Calculated properties

| Compound | Space group | System | Functional | Remark | Result | experiment |
|---|---|---|---|---|---|---|
| alpha-Al₂O₃ | - | nearest-neighbor Oᵢ–Oᵢ pair | r2SCAN | O_i–O_i(-4) may not be converged | (2-/4-) level relative to the valence band maximum 3.77 eV | - |
| cubic La₈GeSe₇ | Fm3̄m, cubic | - | r2SCAN+rVV10 | - | Im ε_inter at ħω = 3 eV 3.7; Im ε_inter at ħω = 5 eV 7.7 | - |
| rhombohedral Rb₃La₃PaS₈ | R3̄m, rhombohedral | - | r2SCAN+rVV10 | - | magnitude of e²qQ/h at the La site 40.5 MHz; highest ν_NQR(La) 8.64 MHz | - |
| monoclinic Li₂CuFeO₄ | P2/c, monoclinic | - | r2SCAN+U | - | maximum atomic magnetic moment μ_max 3.23 μB; J_s 0.00 T; energy advantage of parallel spin alignment over the best alternative arrangement -14 meV per magnetic atom | - |
| hexagonal CaInGa | P6₃mc, hexagonal | - | r2SCAN | - | volume-normalized absorption cross section of a small nanosphere in water (400–700 nm) 9.3 μm²/μm³; volume-normalized absorption cross section of a small nanosphere in water (700–1350 nm) 1.4 μm²/μm³ | - |
| tetragonal Sr₆AgAl | I4/mmm, tetragonal | - | r2SCAN | - | principal component of the electric field gradient at the silver site 1.22 ×10²¹ V/m²; (V_xx − V_yy)/V_zz at the Ag site 0.00; principal component of the electric field gradient at the aluminum site 0.40 ×10²¹ V/m²; (V_xx − V_yy)/V_zz at the Al site 0.00; magnitude of e²qQ/h at the Al site 1.41 MHz; highest ν_NQR(Al) 0.423 MHz | - |
| 1T-SnSSe | - | [112̄0] axis strained uniaxially by +3% | PBEsol on HSE06 bands + SOC | - | orientation-averaged electron mobility at room temperature 100.9 cm²/Vs; μ_e along the stress axis at room temperature 142.6 cm²/Vs; μ_n (⊥ stress, avg., 300 K) 80.00 cm²/Vs; p-type carrier mobility at room temperature (orientational average) 13.99 cm²/Vs; hole mobility along the stress direction at room temperature 8.623 cm²/Vs; average hole mobility perpendicular to the stress at room temperature 16.67 cm²/Vs | - |
| alpha-NaFeO2-type KBiSe₂ | - | hole transport | HSE06 + SOC | - | thermopower at 600 K for a doping level of 1e+18 cm⁻³ 808 μV/K; thermopower at 600 K for a doping level of 1e+19 cm⁻³ 610 μV/K; thermopower at 600 K for a doping level of 1e+20 cm⁻³ 412 μV/K; thermopower at 600 K for a doping level of 1e+21 cm⁻³ 213 μV/K | - |
| trigonal SrAg₂TeSe | P3m1, trigonal | - | r2SCAN+rVV10 | - | G 11.4 GPa; elastic modulus (E) 31.7 GPa; negative ratio of transverse to axial strain 0.40; density 6.37 g/cc; hydrostatic bulk modulus 50.5 GPa; universal anisotropic index 2.7 | - |
| LiMg3Rh2 | P-3m1 | - | r2SCAN | - | width of the photon-energy range with hyperbolic dispersion 0.00 eV; average interband contribution to Im(ε) in the 800–2500 nm range 37 | - |
| rhombohedral MgZnTeSe | R3m, rhombohedral | - | r2SCAN+rVV10 | - | density 4.51 g/cc; formation energy ΔE_cp relative to the most competing phases 38 meV atom⁻¹; cohesive energy per atom 3.14 eV/atom | - |
| monoclinic CaVSi₂O₇ | C2, monoclinic | - | r2SCAN+U | - | m(V) 0.81 μB | - |
| orthorhombic ZrNbCo | Fddd, orthorhombic | - | r2SCAN | - | PDOS(E_F) of zirconium 4d orbitals per eV per atom of Zr 0.86; PDOS(E_F) of niobium 4d orbitals per eV per atom of Nb 0.95; PDOS(E_F) of cobalt 3d orbitals per eV per atom of Co 0.69 | - |
| trigonal Th₂P₂Se | P3̄m1, trigonal | - | HSE06 | - | calculated band gap 0.7 eV | - |
| monoclinic Fe(OH)Br | C2/m, monoclinic | - | r2SCAN+U+rVV10 shifted to the HSE06 gap | - | photon energy hν at the 1 per micron onset of direct absorption 3.99 eV; calculated onset energy in excess of the band gap E_g 0.12 eV; photon energy hν at the 10 per micron onset of direct absorption 4.82 eV; direct absorption coefficient at 589 nm 0.00 per μm; ideal solar cell efficiency for a 0.5 μm thick absorber with direct absorption only 0.0 % | - |
| tetragonal LiAgBa₂Te₂F₂ | P4̄m2, tetragonal | - | r2SCAN | - | electron band mass 0.33 m_0 | - |
| cubic Ni₇Sn | Fm3̄m, cubic | P = 3 GPa | PBEsol | - | volume 11 A^3/atom | - |
| monoclinic BiSn₄S₇ | Cm, monoclinic | - | r2SCAN+rVV10 | - | D(E_F) with spin-orbit interaction 0.32 per eV per atom | - |
| hexagonal LaTiGe₃ | P6₃/mmc, hexagonal | - | r2SCAN | - | principal component of the electric field gradient at the lanthanum site 2.66 ×10²¹ V/m²; (V_xx − V_yy)/V_zz at the La site 0.00; magnitude of e²qQ/h at the La site 13.3 MHz; highest ν_NQR(La) 2.84 MHz; principal component of the electric field gradient at the titanium site -2.46 ×10²¹ V/m²; (V_xx − V_yy)/V_zz at the Ti site 0.00 | - |
| Ag2CdGeTe3Se | Cm | electrons | r2SCAN + SOC | The undoped crystal's own electrons and holes change the coefficient by 10 μV/K or more up to 10¹⁹ per cm³ at 600 K and up to 10¹⁹ at 900 K, and the second set's often at heavier doping and lower temperature too. Those values hang on the gap, and on giving electrons and holes the same relaxation time. r2SCAN usually makes a gap too narrow. HSE06 gives these bands a gap of 0.50 eV | thermopower at 900 K for a doping level of 1e+18 cm⁻³ -90 μV/K; thermopower at 900 K for a doping level of 1e+19 cm⁻³ -149 μV/K; thermopower at 900 K for a doping level of 1e+20 cm⁻³ -157 μV/K | - |
| trigonal SiC | P3m1, trigonal | - | PBEsol | - | electron band mass 0.35 m_0 | SiC (phase not stated): electron mass = 0.6 m_e |
| SiNCl | Pca21 | - | r2SCAN | - | calculated minimum direct energy gap 6.17 eV | - |
| orthorhombic HfTaNbWSi₂ | Ama2, orthorhombic | - | r2SCAN | - | volume 16 A^3/atom | - |
| hexagonal InW₃O₉ | P6mm, hexagonal | - | r2SCAN | - | D(E_F) with spin-orbit interaction 0.11 per eV per atom | - |